Calculated properties

r²SCAN+rVV10 run on Rb2Tl2Te2Se [#12] finished: average Bader charge of Rb = 0.80 e, average Bader charge of Tl = 0.42 e, average Bader charge of Te = -0.79 e, average Bader charge of Se = -0.87 e
r²SCAN+rVV10 run on SrFeP [#129] finished: average Bader charge of Sr = 1.06 e, average Bader charge of Fe = 0.42 e, average Bader charge of P = -1.44 e
r2SCAN run on ScRh3Al2 [P-3m1] finished: average Bader charge of Sc = 1.58 e, average Bader charge of Rh = -1.76 e, average Bader charge of Al = 1.85 e
r²SCAN+rVV10 run on Ruddlesden–Popper Cs3Cd2Cl7 finished: average Bader charge of Cs = 0.87 e, average Bader charge of Cd = 1.23 e, average Bader charge of Cl = -0.73 e
r²SCAN+rVV10 run on YbCmSe3 [#63] finished: average Bader charge of Yb = 1.74 e, average Bader charge of Cm = 1.78 e, average Bader charge of Se = -1.17 e
r²SCAN+rVV10 run on RbLuFeS3 [#11] finished: average Bader charge of Rb = 0.83 e, average Bader charge of Lu = 1.97 e, average Bader charge of Fe = 0.93 e, average Bader charge of S = -1.24 e
r2SCAN run on Cs5Au4F [#79] finished: average Bader charge of Cs = 0.80 e, average Bader charge of Au = -0.78 e, average Bader charge of F = -0.89 e
r²SCAN+U run on NiVO4 [C2/m] finished: average Bader charge of Ni = 1.53 e, average Bader charge of V = 2.34 e, average Bader charge of O = -0.97 e
r2SCAN run on Na2ZnB6O11 [#15] finished: average Bader charge of Na = 0.90 e, average Bader charge of Zn = 1.36 e, average Bader charge of B = 2.43 e, average Bader charge of O = -1.61 e
r2SCAN run on Ba7In4 [#187] finished: average Bader charge of Ba = 0.96 e, average Bader charge of In = -1.69 e
r2SCAN run on ordered In0.5Ga2.5Sn2 [#123] finished: average Bader charge of In = 0.15 e, average Bader charge of Ga = -0.04 e, average Bader charge of Sn = 0.02 e
r2SCAN run on YHf4Zn5 [P4/mmm] finished: average Bader charge of Y = 1.40 e, average Bader charge of Hf = 1.07 e, average Bader charge of Zn = -1.14 e